| compound | space group | functional | DOS(E$_F$) (with SOC) [per eV per atom] | SOC-corrected cohesive energy [eV/atom] |
|---|---|---|---|---|
| Ti5WC5 | C2/m | r²SCAN | 0.40 | 7.08 |